| crystal | space group | theory | result |
|---|---|---|---|
| ZnSe | R3m | SevenNet-l3i5 (machine-learned potential) | conventional cell volume (hexagonal axes, 30 atoms) 711.3 Å³ |
| tripotassium phosphide (K₃P) | P6₃/mmc | DFT (LDA) | unit cell volume 252.0 Å³; number of atoms in the cell 8 |
| UHfTa2C4 | P63/mmc | DFT-PBE | volume of the unit cell 196.3 Å³; number of formula units Z 2 |
| AlGaAsSb | Pm | DFT-PBE | conventional cell volume 215.0 Å³; number of formula units Z 2 |
| CuZr₂Sb₃ | P-4m2 | DFT-r2SCAN | cell volume 133.1 Å³; number of formula units Z 1; volume per atom 22.18 Å³ |
| BaZnSbF | P4/nmm | DFT-PBEsol | unit-cell volume 186.3 Å³; number of formula units Z 2 |
| face-centered cubic elemental ruthenium | - | DFT-PBE | unit cell volume (4 atoms) 55.41 Å³ |
| WAs | I41md | PET-OMAD-S (machine-learned potential) | cell volume (8 atoms) 127.8 Å³ |
| ZrSnS₄ | P-4m2 | DFT-PBE | volume of the conventional unit cell 132.5 Å³; number of formula units Z 1; volume per atom 22.08 Å³ |
| K₂Ge₂F₄ICl | Pm | DFT-PBEsol | volume of the unit cell (10 atoms) 252.1 Å³; volume per atom 25.21 Å³ |
| Mg₃Ir₂Ag | P4/mmm | r2SCAN+rVV10 | cell volume 93.00 Å³; number of atoms in the cell 6; volume per atom 15.50 Å³ |
| TlScS₂ | P6₃/mmc | DFT-r2SCAN | conventional cell volume 185.7 Å³; number of atoms in the cell 8 |
| LaOs₂Zn₂C | P4/mmm | OFR2 | volume of the unit cell 94.51 Å³; number of formula units Z 1; volume per atom 15.75 Å³ |
| Na2W4O13 | C2/m | DFT-r2SCAN | cell volume 521.0 Å³; number of formula units Z 2 |
| 2H-SiGe | - | PET-OMat-S (machine-learned potential) | unit cell volume 87.80 Å³; number of formula units Z 2 |
| La₃BiO₄Se₃ | Amm2 | DFT-r2SCAN | cell volume V 458.5 Å³; number of formula units Z 2 |